Simulation summary

[MACE-MPA-0 (machine-learned potential)] Sc2Pt5Zn in Pbam, orthorhombic: volume = 16.0 Å³/atom
[r²SCAN] Sc4Hf3TaN8 in R-3m, rhombohedral: shear modulus = 186 GPa, Young's modulus = 448 GPa, Poisson ratio = 0.20, density = 9.26 g/cm³, hydrostatic bulk modulus = 252 GPa, universal anisotropy index = 0.04